monoclinic NiPa (P2<sub>1</sub>/m, monoclinic) / DFT (r2SCAN) / net moment: 0.00 μB/formula unit
monoclinic HgCu<sub>2</sub>Se<sub>2</sub> (P2<sub>1</sub>/c, monoclinic) / DFT (r2SCAN) / total magnetic moment: 0.00 μB per formula unit
monoclinic CuPtCo<sub>2</sub> (P2/m, monoclinic) / DFT (r2SCAN) (remark: another spin order may be lower) / total magnetic moment per formula unit: 4.16 μB
Cd2BiVO6 (Cmc21) / DFT (r2SCAN) / magnetic moment: 0.01 μB/formula unit
cubic SnMn<sub>2</sub>V (Fm-3m, cubic) / DFT-PBE / total spin moment: 0.96 μB per formula unit
Y2NbRu3 (Cmmm) / DFT (r2SCAN) / total spin moment per formula unit: 0.00 μB
orthorhombic FeBiBa<sub>2</sub>S<sub>5</sub> (Pnma, orthorhombic) / r2SCAN+rVV10 (remark: in its own antiferromagnetic order) / magnetic moment: 0.00 μB/formula unit
orthorhombic Ga<sub>6</sub>NiCo<sub>5</sub> (Cmmm, orthorhombic) / WC (remark: other calculations of this phase find no net moment) / total spin moment per formula unit: 1.4 μB
monoclinic C<sub>2</sub>H<sub>5</sub>N<sub>3</sub>S<sub>2</sub> (P2<sub>1</sub>/c, monoclinic) / r2SCAN+rVV10 / magnetic moment per formula unit: 0.00 μB
trigonal MnScAgCl<sub>6</sub> (P312, trigonal) / revPBE0 (remark: another spin order may be lower) / magnetic moment: 5.00 μB per formula unit
orthorhombic BiPtPd<sub>2</sub> (Pmma, orthorhombic) / MS2 / net magnetic moment: 0.00 μB per formula unit
Co2Pt (I41/amd) / DFT (r2SCAN) / net magnetic moment: 4.27 μB/formula unit